Calculated properties

crystal, symmetry, method, result
Sr2VInAl2S8, P-42m, hybrid DFT (HSE06), cell volume 349.0 Å³; number of formula units Z 1
monoclinic AgSbSe₃, No. 12, r²SCAN+rVV10, cell volume (20 atoms) 534.2 Å³
Ti5Al2C3, R-3m, DFT-PBE, "cell volume (hexagonal axes, 30 atoms) 397.7 Å³"
Cs2RbRhCl6, Fm-3m, DFT (LDA), cell volume 1147 Å³; number of atoms in the cell 40; volume per atom 28.67 Å³
cubic Ni₈Co₈Ti₆Si₇, No. 225, DFT-PBE, cell volume 1379 Å³; number of atoms in the cell 116
monoclinic ReNClF₅, No. 11, r²SCAN+rVV10, cell volume (Z = 2) 245.0 Å³
monoclinic In₂BNP₂, No. 8, DFT (r2SCAN), cell volume 205.2 Å³; number of atoms in the cell 12
tetragonal zirconium silicon selenide, No. 129, PET-MAD-S 1.6+D3(BJ) (machine-learned potential), cell volume 110.1 Å³; number of atoms in the cell 6